Co5Pt intermetallic (Cm) by r²SCAN => D(EF) with spin-orbit interaction 0.80 per eV per atom, cohesive energy per atom with spin-orbit coupling (SOC) 4.73 eV per atom
TiMnAu6 intermetallic (C2/m) by r²SCAN => D(EF) with spin-orbit interaction 0.43 per eV per atom